{"compound": "Ba2In3Sn2", "space_group": "C2/m", "method": "r2SCAN", "energy above the convex hull [meV atom⁻¹]": 65, "E_coh per atom [eV atom⁻¹]": 3.11, "density of states at the Fermi level [per eV per atom]": 0.35, "bare electronic specific heat coefficient γ [mJ/(mol K²)]": 5.74, "ρ [g/cm³]": 6.28, "energy of formation including the spin-orbit interaction [eV atom⁻¹]": -0.572}
{"compound": "ScTiAs2", "space_group": "R-3m", "method": "r2SCAN", "energy above the convex hull [meV atom⁻¹]": 51, "E_coh per atom [eV atom⁻¹]": 4.89, "density of states at the Fermi level [per eV per atom]": 0.48, "bare electronic specific heat coefficient γ [mJ/(mol K²)]": 4.48, "ρ [g/cm³]": 5.36}
{"compound": "Y3AsSe2", "space_group": "P-3m1", "method": "r2SCAN", "energy above the convex hull [meV atom⁻¹]": 14, "E_coh per atom [eV atom⁻¹]": 5.37, "density of states at the Fermi level [per eV per atom]": 0.40, "bare electronic specific heat coefficient γ [mJ/(mol K²)]": 5.70, "ρ [g/cm³]": 5.71}
{"compound": "La4Ag5Sb7", "space_group": "I-42m", "method": "r²SCAN+rVV10", "energy above the convex hull [meV atom⁻¹]": 44, "E_coh per atom [eV atom⁻¹]": 4.06, "density of states at the Fermi level [per eV per atom]": 0.16, "bare electronic specific heat coefficient γ [mJ/(mol K²)]": 6.1, "ρ [g/cm³]": 7.76, "energy of formation including the spin-orbit interaction [eV atom⁻¹]": -0.794}
{"compound": "Fe2Al", "space_group": "Cmcm", "method": "r2SCAN", "energy above the convex hull [meV atom⁻¹]": 44, "E_coh per atom [eV atom⁻¹]": 4.49, "density of states at the Fermi level [per eV per atom]": 0.45, "bare electronic specific heat coefficient γ [mJ/(mol K²)]": 3.18, "ρ [g/cm³]": 6.18}
{"compound": "Y2ZrIr4Ge3", "space_group": "P-4m2", "method": "r2SCAN", "energy above the convex hull [meV atom⁻¹]": 53, "E_coh per atom [eV atom⁻¹]": 6.32, "density of states at the Fermi level [per eV per atom]": 0.41, "bare electronic specific heat coefficient γ [mJ/(mol K²)]": 9.6, "ρ [g/cm³]": 11.28, "energy of formation including the spin-orbit interaction [eV atom⁻¹]": -0.898}
{"compound": "CuV2Te4", "space_group": "Pm", "method": "r2SCAN", "energy above the convex hull [meV atom⁻¹]": 40, "E_coh per atom [eV atom⁻¹]": 3.62, "density of states at the Fermi level [per eV per atom]": 0.44, "bare electronic specific heat coefficient γ [mJ/(mol K²)]": 7.21, "ρ [g/cm³]": 6.40, "energy of formation including the spin-orbit interaction [eV atom⁻¹]": -0.424}
{"compound": "YCu2Zn4", "space_group": "I4/mmm", "method": "r2SCAN", "energy above the convex hull [meV atom⁻¹]": 65, "E_coh per atom [eV atom⁻¹]": 2.80, "density of states at the Fermi level [per eV per atom]": 0.29, "bare electronic specific heat coefficient γ [mJ/(mol K²)]": 4.83, "ρ [g/cm³]": 7.51}